KZr2OTe2 in P4/mmm
functional: r2SCAN+rVV10
heat of formation: -1.73 eV/atom

NbFe2B2 in I4/mmm
functional: r2SCAN
heat of formation: -0.44 eV/atom

C26H26N2S4 in P1
functional: r2SCAN+rVV10
heat of formation: 0.03 eV/atom

FeCuZn2 in P4/mmm
functional: r2SCAN
heat of formation: -0.05 eV/atom

Na3FeSiO4(BO3) in P21/m
functional: r2SCAN+U
heat of formation: -2.27 eV/atom

ordered Mg0.75Cd0.25O in Cmmm
functional: r2SCAN
heat of formation: -2.47 eV/atom

Cu3CdCl8 in C2/m
functional: r2SCAN+rVV10
heat of formation: -0.93 eV/atom

Ag3I2Br2 in P-1
functional: r2SCAN+rVV10
heat of formation: -0.32 eV/atom